{"formula": "lithium-doped ZnTe with a dopant concentration of 10^20.47 cm⁻³, annealed at 450 °C after growth at 1000 °C, an anion share of 0.22 and a hydrogen partial pressure of 10^0 bar", "xc": "VASP (PBEsol)", "log₁₀(solubility/cm⁻³)": 21.09, "thermodynamic supersaturation [eV]": -0.0980}